DFT results

1. LaCe$_{2}$UO$_{8}$ (lanthanum cerium uranium oxide) in Pmmm, No. 47: r2SCAN+U ⟨V$_{Bader}$⟩(La) 17.2 Å^3, ⟨V$_{Bader}$⟩(Ce) 15.2 Å^3, ⟨V$_{Bader}$⟩(U) 14.8 Å^3, ⟨V$_{Bader}$⟩(O) 12.8 Å^3
2. SrSnO$_{3}$ (strontium tin oxide) in P2$_{1}$/m, No. 11: r2SCAN meta-GGA ⟨V$_{Bader}$⟩(Sr) 17.4 Å^3, ⟨V$_{Bader}$⟩(Sn) 13.6 Å^3, ⟨V$_{Bader}$⟩(O) 17.5 Å^3
3. Sr$_{9}$Cr$_{5}$O$_{18}$ (strontium chromium oxide) in Cmc2$_{1}$, No. 36: r2SCAN+U ⟨V$_{Bader}$⟩(Sr) 16.3 Å^3, ⟨V$_{Bader}$⟩(Cr) 7.6 Å^3, ⟨V$_{Bader}$⟩(O) 14.1 Å^3
4. Bi$_{4}$InTe$_{7}$ (bismuth indium telluride) in P-3m1, No. 164: r2SCAN+rVV10 ⟨V$_{Bader}$⟩(Bi) 27.4 Å^3, ⟨V$_{Bader}$⟩(In) 22.7 Å^3, ⟨V$_{Bader}$⟩(Te) 39.5 Å^3